r2SCAN predicts that CsLiLu2O4 (space group R3m, #160) has a cell volume (hexagonal axes) of 361.7 Å³ and a number of formula units Z of 3.

r2SCAN gives Ba2HfSe4 (space group I4/mmm, #139) a unit cell volume (Z = 2) of 436.0 Å³.

PBE predicts that Nb4ZrN5 (space group Immm, #71) has a unit cell volume (Z = 2) of 219.9 Å³.

r2SCAN predicts that CaGa5Si3 (space group C2/m, #12) has a conventional cell volume (Z = 4) of 745.9 Å³.

PBE predicts that NiPt2 (space group Fm-3m, #225) has a cell volume V of 191.4 Å³ and a number of atoms in the cell of 12.

revPBE gives Pd2HfGa (space group Fm-3m) a volume of the unit cell (16 atoms) of 270.6 Å³.

HSE06 predicts that Ti3B4 (space group Immm, #71) has a volume of the unit cell of 133.7 Å³ and a number of atoms in the cell of 14.

PBEsol gives TiSi3NbC5 (space group P3m1, #156) a volume of the unit cell (10 atoms) of 116.0 Å³.